Formula	Symmetry	Functional	Remark	Result
CrMn3P4O16	Pm	r²SCAN	-	magnetic moment 15.00 μB/formula unit
monoclinic ZrScEuLaO6	No. 4	r²SCAN	the magnetic order is undecided	net magnetic moment 7.0 μB/formula unit
orthorhombic Pd3Cs3S4	No. 65	r²SCAN	-	net magnetic moment 0.00 μB per formula unit
monoclinic NiCl2	No. 12	rev-vdW-DF2	not the ground state	total spin moment per formula unit 0.00 μB
CuCr2O4	I41/amd	HSE06	-	magnetic moment 0.00 μB/formula unit
Sr2Fe2P2N	C2/m	r²SCAN	-	magnetic moment 0.00 μB per formula unit
TiSnGe2Se6	R3	optB88-vdW	-	net magnetic moment 0.00 μB per formula unit
tetragonal CrCs4Se4	No. 121	PBEsol	another spin order may be lower	net magnetic moment 2.00 μB per formula unit
Al16SiAs15	I-43m	r²SCAN	-	total spin moment 0.00 μB/formula unit
tetragonal Al6Co8Sr2NaGe2	No. 123	r²SCAN	-	net moment 0.00 μB/formula unit
MnP-type CrAs	-	PBE	-	net moment 0.00 μB/formula unit
orthorhombic Fe3Se	No. 63	r2SCAN+rVV10	another spin order may be lower	magnetic moment 8.66 μB per formula unit
Ca2Pd3Cd	R-3m	r²SCAN	-	total magnetic moment 0.00 μB per formula unit
tetragonal PdScH	No. 123	r²SCAN	-	net moment per formula unit 0.00 μB
CsICl	I4/mmm	r2SCAN+rVV10	-	net moment 0.00 μB/formula unit
LaGdO3	Pna21	r²SCAN	the magnetic order is undecided	magnetic moment 0.00 μB per formula unit
triclinic CaPuO8Se2	No. 2	r2SCAN+U	-	total magnetic moment 2.00 μB per formula unit
hexagonal SnTi35	No. 187	r²SCAN	-	net magnetic moment 0.00 μB per formula unit
monoclinic Ca3N2	No. 12	r²SCAN	-	magnetic moment 0.00 μB/formula unit
orthorhombic MnCaKO4	No. 63	r2SCAN+U	the magnetic order is undecided	total magnetic moment per formula unit 0.00 μB
Ru2TiSn	P63/mmc	r2SCAN+rVV10	-	magnetic moment per formula unit 0.00 μB
orthorhombic Cu3La2Sr4Ba6O6N6	No. 69	PBEsol	-	magnetic moment 0.00 μB/formula unit
orthorhombic Ba2TeCl2	No. 62	r²SCAN	-	net magnetic moment 0.00 μB per formula unit
rhombohedral TiRhNi2O6	No. 146	r²SCAN	-	total magnetic moment 3.0 μB per formula unit
hexagonal AlInSiO4	No. 173	HSE06	-	magnetic moment per formula unit 0.00 μB
monoclinic Pb4TeBr6	No. 8	r2SCAN+rVV10	-	net magnetic moment 0.00 μB/formula unit
monoclinic Sc7Y2SrAs2S8	No. 12	r²SCAN	-	net magnetic moment 0.00 μB per formula unit
Nb2TiVS6O2	C2/m	AM05	another spin order may be lower	net moment 2.01 μB/formula unit
monoclinic TaTe2	No. 8	r2SCAN+rVV10	-	net moment m per formula unit 0.3 μB
VAuAl	P63/mmc	HSE12	not the ground state	total spin moment 2.75 μB per formula unit
rhombohedral Zr7C6	No. 166	r²SCAN	the magnetic order is undecided	total magnetic moment 0.00 μB/formula unit
monoclinic GeMoO5	No. 15	r2SCAN+U	-	total magnetic moment 0.00 μB/formula unit